crystal & symmetry & theory & heat capacity per unit mass at room temperature [J g⁻¹ K⁻¹] \\
\hline
InAlN2 & Pna21 & r2SCAN & 0.410 \\
Sr2NbN3 & No. 15 & r2SCAN & 0.396 \\
HgZn3O4 & Pmn21 & r2SCAN & 0.360 \\